CdS (cadmium monosulfide) in P6_3mc, vacant Cd site (VCd), Wyckoff position 2b at (1/3, 2/3, 0.25), growth conditions that minimize the defect formation energy; r²SCAN+rVV10 with HSE06 band edges (remark: further charges may be stable); formation energy at the VBM for charge state +4: 1.68 eV; formation energy at the VBM for charge state +3: 1.60 eV; formation energy at the VBM for charge state +2: 1.41 eV; formation energy at the VBM for charge state 0: 2.65 eV; formation energy at the VBM for charge state -1: 3.30 eV; formation energy at the VBM for charge state -2: 4.53 eV
bixbyite scandium sesquioxide, interstitial Na atom (Na_i), at the chemical potential limit most favorable to the defect; r²SCAN with HSE06 band edges (remark: further charges may be stable); formation energy at the VBM for charge state +1: -1.88 eV; formation energy at the VBM for charge state 0: 3.04 eV
BiF5 (bismuth(V) fluoride) in I4/m, Mo replacing Bi (MoBi), reservoirs: phases into which the host would decompose; r²SCAN+rVV10 with HSE06 band edges (remark: further charges may be stable); formation energy at the VBM for charge state +1: -1.49 eV
15R-carborundum in R3m, interstitial Li atom (Li_i), at the chemical potential limit most favorable to the defect; r²SCAN with HSE06 band edges; formation energy at the VBM for charge state +1: -0.14 eV; formation energy at the VBM for charge state 0: 2.67 eV